Calculations on FeZn2Al [I4/mmm, #139] with DFT (r2SCAN) yield a conventional cell volume (8 atoms) of 104.8 Å³ and a volume per atom of 13.10 Å³.
Calculations on Ni3SnAs [Pnma, #62] with DFT (r2SCAN) yield a conventional cell volume of 279.6 Å³, a number of formula units Z of 4 and a volume per atom of 13.98 Å³.
With DFT (PBEsol), we obtain for CaZrP [P4/nmm] a conventional cell volume (Z = 2) of 128.5 Å³ and a volume per atom of 21.42 Å³.
With DFT (PBEsol), we obtain for YLu5Ru4Ni2 [I4/mmm, #139] a conventional cell volume of 425.8 Å³, a number of formula units Z of 2 and a volume per atom of 17.74 Å³.
Calculations on LaLuO3 [P3m1, #156] with WC yield a conventional cell volume (5 atoms) of 70.42 Å³.
With hybrid DFT (HSE06), we obtain for BeAlON [R3m, #160] a conventional cell volume (hexagonal axes) of 106.9 Å³ and a number of formula units Z of 3.
Calculations on Mg6AgAu3 [P21/m, #11] with DFT (r2SCAN) yield a conventional cell volume of 365.6 Å³ and a number of formula units Z of 2.
With PET-OMat-S (machine-learned potential), we obtain for Hf2Ta6SiGe3 [C2, #5] a conventional cell volume (24 atoms) of 415.7 Å³.